Computed values

When the (110) surface of intermetallic ScHg2Sn (I4/mmm, No. 139) is calculated with r²SCAN+rVV10, the work function is 4.21 eV.
We ran r2SCAN on the (001) surface of HfNi2Si3 (hafnium nickel silicide) (I4/mmm, No. 139) (NSP calculation) and found that its work function is 4.47 eV.
When the (10-11) surface of intermetallic BaCaAu2In2 (P-3m1, No. 164) (Au-terminated, with In beneath) is calculated with r2SCAN, the work function is 3.52 eV.
We ran r2SCAN on the (0001) surface of CaZnSi (calcium zinc silicide) (P63/mmc, No. 194) (Ca-terminated, with ZnSi beneath) and found that its work function is 3.21 eV.
When the (101) surface of La3Ta2N6 (lanthanum tantalum nitride) (I4/mmm, No. 139) (terminated by half a layer of La, with N, La and N beneath) is calculated with r2SCAN, the work function is 1.38 eV.
We ran r2SCAN on the (011) surface of HoZn2 (Imma) (ending in HoZn over Zn) and found that its work function is 3.43 eV.
We ran r2SCAN on the (001) surface of Co2Ge (cobalt germanide) (Pnma, No. 62) and found that its work function is 4.64 eV.
We ran r2SCAN on the (100) surface of half-Heusler ScNiBi (terminated by half a layer of Ni, with ScBi beneath) and found that its work function is 3.47 eV.
We ran r2SCAN on the (001) surface of DyCr2Si2 (dysprosium chromium silicide) (I4/mmm, No. 139) (Si-terminated, with 2 Cr beneath) and found that its work function is 4.88 eV.
When the (103) surface of YPd2GeSi (I4mm, No. 107) (Pd-terminated, with Ge beneath) is calculated with r2SCAN, the work function is 4.13 eV.
We ran r2SCAN on the (0001) surface of CaCu5-type YCu5 (P6/mmm, No. 191) (terminated by 3 Cu, with YCu2 beneath) and found that its work function is 4.53 eV.
When the (01-15) surface of CrB3 (chromium boride) (R-3m, No. 166) (NSP calculation) is calculated with r2SCAN, the work function is 4.55 eV.
We ran r2SCAN on the (101) surface of HfNiAu (Pnma) (no spin) and found that its work function is 4.40 eV.
We ran r2SCAN on the (311) surface of CuMnCr4Se8 (F-43m) (ending in Se (out of 3 Se) over Se, Mn, 2 Cr (out of 3 Cr) and Cu) and found that its work function is 5.62 eV.
When the (11-20) surface of TiCrC (titanium chromium carbide) (P-62m, No. 189) (Cr-terminated, with 2 Ti beneath) is calculated with r2SCAN, the work function is 4.44 eV.
When the (01-12) surface of Ti5Ga2C3 (titanium gallium carbide) (R-3m, No. 166) is calculated with r2SCAN, the work function is 3.89 eV.